Simulation summary

With DFT-r2SCAN, we obtain for KHg(SO4)2 in P-3 a total spin moment of 1.00 μB per formula unit.
With r2SCAN+rVV10, we obtain for CsAlWSi2N5 in P1 a total magnetic moment of 0.00 μB/formula unit.
Calculations on Ge3As2Se6 in R-3m with r2SCAN+D4 yield a net moment of 0.00 μB/formula unit.
With r2SCAN+rVV10, we obtain for BaSrAl8Te14 in Pm a magnetic moment of 0.00 μB/formula unit.
With DFT-r2SCAN, we obtain for VCo3Be2 in P-3m1 a magnetic moment of 0.00 μB per formula unit.
Calculations on h-boron nitride in P63/mmc with r2SCAN+D4 yield a total spin moment of 0.00 μB per formula unit.
Calculations on BaGa2O(PO4)2 in C2 with r2SCAN+U yield a magnetic moment per formula unit of 0.00 μB.
Calculations on Cr5Ga11Al2 in Amm2 with DFT-PBE (remark: another spin order may be lower) yield a total spin moment of 1.84 μB per formula unit.
Calculations on CuSe2 (copper diselenide) in Pnnm with DFT-r2SCAN yield a net moment per formula unit of 0.00 μB.
Calculations on Ni6VO8 in Fm-3m with r2SCAN+U (remark: the magnetic order is undecided) yield a magnetic moment of 1.00 μB per formula unit.
Calculations on Ca4MgCdNiS7 in R3m with DFT-r2SCAN yield a total spin moment per formula unit of 0.00 μB.
Calculations on CsAuF3 in I4/mmm with r2SCAN+rVV10 yield a total spin moment per formula unit of 0.00 μB.
With r2SCAN+U, we obtain for FeOCl2 in P1 a net moment per formula unit of 0.00 μB.
With DFT-r2SCAN, we obtain for pyrite-type palladium diantimonide a total magnetic moment per formula unit of 0.00 μB.
With HISS, we obtain for UPt2Al3 in P6/mmm (remark: not the ground state) a net magnetic moment of 2.63 μB per formula unit.
Calculations on AgHgSBr in Pmma with r2SCAN+rVV10 yield a magnetic moment of 0.00 μB per formula unit.